W₂Co₃P in #194 by DFT (r2SCAN) -> average partial charge on tungsten by Bader partitioning 0.67 e, average partial charge on cobalt by Bader partitioning -0.22 e, average partial charge on phosphorus by Bader partitioning -0.68 e
SrAu₂Ga₂ in #139 by DFT (r2SCAN) -> average partial charge on strontium by Bader partitioning 1.45 e, average partial charge on gold by Bader partitioning -0.90 e, average partial charge on gallium by Bader partitioning 0.18 e